Calculated properties

AgCa5Pt2 [I4/mcm] by r2SCAN meta-GGA => ħω_p 2.89 eV, √⟨v_F²⟩ 3.69 ×10⁵ m/s, ρ0 × λ 23.6 ×10⁻¹⁶ Ω m², lowest plasma frequency ωp 2.89 eV, ωp,max 2.90 eV, product of bulk resistivity and mean free path (ρ0λ) along the optimal axis 23.1 ×10⁻¹⁶ Ω m²
FePSe [P21/c], neutral Fe vacancy, 48-atom cell by GGA-PBEsol (remark: doubtful: the cells may differ in a second way, such as a distortion that only some of them made, so their differences needn't come from the stated change) => calculated HOMO-LUMO energy gap ΔEHL 0.000 eV
Ag2HgSe4Si [I-42m] by TPSS (remark: doubtful: it includes the strain energy of another functional's geometry) => enthalpy of formation -0.21 eV per atom
WMo [Cmme] by r2SCAN meta-GGA => elastic stiffness constant C44 172 GPa, elastic stiffness constant C55 127 GPa, elastic stiffness constant C66 130 GPa
S3VY [Pnma] by r2SCAN meta-GGA => mh* along b 1.4 m_e, hole eff. mass (c direction) 3.6 m_e, hole effective mass along the a axis 4.2 m_e
In2NSr4 [I41/amd] by MACE-MPA-0 (machine-learned potential) => volume 30.1 Å3/atom
AgCa3Pd2 [Cmmm] by r2SCAN meta-GGA => spectral width of the hyperbolic regime 0.00 eV, mean interband ε″ (800–2500 nm) 33
GdFeO3-type O3TiY by r2SCAN+U => calculated electronic band gap 1.20 eV; vs measured: band gap = 1.0 eV (perovskite, Mott insulator)